First-principles data

CuZn2AlS4 [I-42m], (101) facet by r2SCAN => adsorption energy of H2O calculated with the r²SCAN functional -1.06 eV